Simulation summary

zinc-doped CuInSe2 with a dopant concentration of 10^18 cm⁻³, grown at 950 °C with anion and copper shares of 0.8 and 0.5 respectively by VASP (PBEsol) (remark: a lower limit) => log₁₀ of the solubility C_sol in cm⁻³ 21.50
MoTe2–MoSe2 mixed crystal with 20% MoSe2 and Ti impurities at a density of 10^18.98 cm⁻³ (growth conditions: 760 °C, anion share 0.8) by HSE06 defect energies with mass action => log₁₀ of the solubility C_sol in cm⁻³ 19.15, supersaturation expressed as a chemical potential difference -0.0645 eV
GaAs with 40% AlAs, doped with 10^19.75 cm⁻³ Be and 10^19.45 cm⁻³ Te, grown at 900 °C with anion share 0.7 by our DFT code (r2SCAN) => log₁₀ of the solubility C_sol in cm⁻³ 20.52, supersaturation expressed as a chemical potential difference -0.242 eV
ZnO grown in a hydrogen ambient (10^−0.5 bar, 700 °C, anion share 0.9) with N at a doping level of 10^18.3 cm⁻³ by our DFT code (r2SCAN) (remark: hydrogen from H2 or its compound with the anion, whichever gives it the lower chemical potential; an upper limit) => log₁₀ of the solubility C_sol in cm⁻³ 10.00